DFT results

When NaSn4(PO4)3 (R3c) is calculated with HSE06, the calculated direct band gap is 4.85 eV, the calculated energy gap including spin-orbit interaction is 4.77 eV and the calculated direct band gap with SOC is 4.78 eV.
We ran r2SCAN + SOC on Cs2KMnCl6 (I4/mmm) and found that its Mn orbital moment for magnetization along the c axis is -0.010 μ_B.
When ThCr2Si2-type SrRh2As2 (under uniaxial strain of +3.6% in the [001] direction, other dimensions fixed) is calculated with r2SCAN, the calculated band gap E_g is 0.00 eV.
We ran r2SCAN on MnIr5Zn2B2 (P4/mbm) and found that its calculated band gap E_g is 0.00 eV.
We ran r2SCAN+rVV10 on GdYCBr2 (P3m1) and found that its principal component of the electric field gradient at the gadolinium site is 0.76 ×10²¹ V/m², its η of the EFG at Gd is 0.00, its unsigned quadrupole coupling constant (QCC) of Gd is 23.3 MHz, its Gd NQR frequency ν_NQR (highest line) is 11.7 MHz, its principal component of the electric field gradient at the yttrium site is 0.61 ×10²¹ V/m² and its η of the EFG at Y is 0.00.
We ran r2SCAN on Ho2O2Se (P-3m1) (for T = 300 K) and found that its cubic-to-harmonic force ratio in percent at classical thermal displacements is 14, its % of heat-carrying phonon scattering from 4ph processes is 6 and its coherences' conductivity κ_C as a percentage of total lattice thermal conductivity is 1.
When Mg on Dy's site in RbDyS2 (R-3m) is calculated with r2SCAN+rVV10 with HSE06 band edges, the PL band width W(300 K) for electron capture by the 0 state is 0.50 eV.
When an In-for-Cd substitution (In_Cd) in MgCdZn2Te4 (I-42m) is calculated with DD-RSH-CAM, the (1-/1+) thermodynamic transition level above the valence band edge is 2.20 eV and the (1-/1+) thermodynamic transition level below the conduction band edge is 0.53 eV.
When the TiCrMn (010) surface (Amm2) is calculated with r2SCAN, the surface energy per unit area is 2.14 J m⁻².
When CsGdMgTe3 (Cmcm) is calculated with r2SCAN+rVV10, the Gd spin moment magnitude (with SOC) is 7.00 μ_B.
We ran HSEsol on TiCu2 (P6/mmm) and found that its near-Fermi-level density of states (DOS, window half-width ≈ 0.2 eV) is 0.546 states/eV per atom and its mean Fermi speed is 5.252 10⁵ m/s.
We ran HSE06+D3 on CuAsS2 (Pnma) and found that its calculated band gap E_g is 1.43 eV.
We ran r2SCAN+rVV10 with HSE06 band edges on Ni on Sn's site in Cu2MgSnTe4 (I-42m) and found that its (1-/0) thermodynamic transition level above the valence band edge is 0.35 eV and its (1-/0) thermodynamic transition level below the conduction band edge is 0.58 eV.
When AgScSeS (R3m) is calculated with r2SCAN, the heat capacity per unit mass at constant volume and 298 K is 0.355 J/g·K.
We ran r2SCAN shifted to the HSE06 gap + SOC on Rb2Pa2O5F2 (I4/mmm) and found that its direct-transition absorption onset at α = 1 × 10⁴ cm⁻¹ is 4.86 eV, its calculated onset energy in excess of the band gap E_g is 0.77 eV, its direct-transition absorption onset at α = 10 × 10⁴ cm⁻¹ is 5.54 eV, its α_dir(589 nm) is 0.00 per μm and its η_max of an ideal 0.5 μm thick solar cell (direct transitions only) is 0.0 %.
We ran r2SCAN on LaRhPdSnAs (P4/nmm) and found that its reflectivity for light of wavelength 450 nm is 38 %, its reflectivity for light of wavelength 550 nm is 43 %, its reflectivity for light of wavelength 633 nm is 49 % and its reflectivity for light of wavelength 650 nm is 50 %.